1. white tin (tin), at 3 GPa: PBE+D3(BJ) lowest optical phonon at the zone centre (negative if imaginary) 45.34 cm⁻¹
2. Mo3ZrN4 [P-6m2]: r²SCAN lowest optical phonon at the zone centre (negative if imaginary) 97.85 cm⁻¹
3. tungsten(VI) oxide [Pm-3m], (110) plane strained biaxially by +0.75%: PBEsol (remark: doubtful) lowest optical phonon at the zone centre (negative if imaginary) -334.1 cm⁻¹
4. TiSiC2 [R3m]: PBEsol lowest optical phonon at the zone centre (negative if imaginary) 164.2 cm⁻¹, mean lattice thermal conductivity at 300 K 106.2 W/(m K), lattice thermal conductivity across the c axis at 300 K 129.4 W/(m K), lattice thermal conductivity along the c axis at 300 K 59.81 W/(m K), mean lattice thermal conductivity at 300 K with a single isotope of each element 117.6 W/(m K)